Calculated properties

ordered Cs0.5Rb0.5H [Fm-3m, no. 225] by r2SCAN+rVV10 => density 3.73 g/cm³, energy above competing phases 22 meV/atom, cohesive energy 1.83 eV/atom
CaMgZnN2 [P3m1, no. 156] by r2SCAN meta-GGA => density 4.16 g/cm³, energy above competing phases -8 meV/atom, cohesive energy 3.76 eV/atom